Simulation summary

formula  symmetry  theory  result
Bi3OSe3  P63/m  r2SCAN+rVV10  conventional cell volume 391.6 Å³; number of formula units Z 2
C2TaTi  P4/mmm  DFT-PBE  unit cell volume 43.03 Å³; number of atoms in the cell 4
LiCaLaWO6  P21  DFT (r2SCAN)  unit cell volume (Z = 2) 243.2 Å³; volume per atom 12.16 Å³
AlW6O15F6  R-3  DFT (r2SCAN)  unit cell volume (hexagonal axes) 1156 Å³; number of atoms in the cell 84